{"formula": "B2 Ir2 Zn1", "sg": "#139", "xc": "revPBE", "cell volume [Å³]": 114.7, "number of formula units Z": 2}
{"formula": "Ba1 Cd3 O4", "sg": "#65", "xc": "DFT (PBEsol)", "cell volume (Z = 2) [Å³]": 236.4}